Computed values

[HSE06 hybrid DFT] amorphous Si2N2O, O vacancy, mean over sites, Fermi level at the valence band's top, against O2 molecules (remark: this method failed its lab check in oxides; a learned potential made the glass): formation energy of the 0 charge state = 5.17 eV